DFT results

Task: estimate the PET-MAD-S 1.6+D3(BJ) (machine-learned potential) result for BaAsBS4 (space group C2/m).
Answer: average volume per atom 25 Å3/atom

Task: estimate the r²SCAN result for the Mössbauer hyperfine parameters of 121Sb in hexagonal Nb4C2SbS (space group #187).
Answer: Sb Mössbauer isomer shift with respect to InSb 0.67 mm/s, quadrupole coupling eQV_zz at the Sb site 7.01 mm/s, Vzz(Sb) -16.0 ×10²¹ V/m² and electric field gradient asymmetry η at the antimony nucleus 0.00